DFT results

1. La4Ir2Te [R-3m, rhombohedral]: r2SCAN+rVV10 energy above hull 25 meV/atom, cohesive energy 5.96 eV/atom, states at Fermi level 0.37 per eV per atom, unenhanced Sommerfeld coefficient 6.02 mJ/(mol K²), density 8.09 g/cm³, formation energy with spin-orbit coupling -0.985 eV/atom
2. WC-type niobium nitride (NbN): r²SCAN lowest optical phonon at the zone centre (negative if imaginary) 520.6 cm⁻¹, mean linear thermal expansion coefficient at 300 K 4.258 10⁻⁶/K, thermal expansion coefficient across the c axis at 300 K 4.441 10⁻⁶/K, thermal expansion coefficient along the c axis at 300 K 3.894 10⁻⁶/K, mean Grüneisen parameter at 300 K 1.515, heat capacity at constant pressure at 300 K 36.76 J/(mol K) [measured: NbN (cubic, Fm-3m): linear thermal expansion coefficient 10.1 10⁻⁶/K (293 to 1273 K); NbN (phase not stated): linear thermal expansion coefficient 10.1 10⁻⁶/K (293 to 543 K), heat capacity 38.99 J/(mol K) (298.15 K)]
3. ThPu2F11 [Ibam]: r2SCAN+U energy above hull 47 meV/atom, states at Fermi level 0.45 per eV per atom, unenhanced Sommerfeld coefficient 15.0 mJ/(mol K²), density 6.12 g/cm³, states at Fermi level with spin-orbit coupling 0.49 per eV per atom
4. niobium (Nb) [P6_3/mmc, hexagonal]: r²SCAN energy above hull 143 meV/atom, cohesive energy 6.29 eV/atom, states at Fermi level 0.65 per eV per atom, unenhanced Sommerfeld coefficient 1.53 mJ/(mol K²), density 8.24 g/cm³ [measured: Nb (Im-3m): cohesive energy 7.47 eV per atom (0 K), Sommerfeld coefficient 7.8 mJ/(mol K²) (normal state, critically selected value, low-temperature calorimetry); Nb (cubic, Im-3m): density 8.57 g/cm³ (298 K)]
5. Na3MnCr2Te6 [C2/m, monoclinic]: r2SCAN+rVV10 energy above hull 24 meV/atom, cohesive energy 3.17 eV/atom, states at Fermi level 0.38 per eV per atom, unenhanced Sommerfeld coefficient 10.7 mJ/(mol K²), density 5.26 g/cm³, formation energy with spin-orbit coupling -0.722 eV/atom
6. VZn3 [Pm-3m, cubic]: PBEsol+DMFT electronic heat capacity coefficient γ 7.224 mJ/(mol K²)
7. NiUSe3 [Pnma, orthorhombic]: r²SCAN energy above hull 45 meV/atom, cohesive energy 4.58 eV/atom, states at Fermi level 0.08 per eV per atom, unenhanced Sommerfeld coefficient 0.95 mJ/(mol K²), density 8.29 g/cm³, formation energy with spin-orbit coupling -1.035 eV/atom
8. NaGa4 [I4/mmm, tetragonal]: r²SCAN energy above hull 0.0 meV/atom, cohesive energy 2.67 eV/atom, states at Fermi level 0.18 per eV per atom, unenhanced Sommerfeld coefficient 2.10 mJ/(mol K²), density 5.12 g/cm³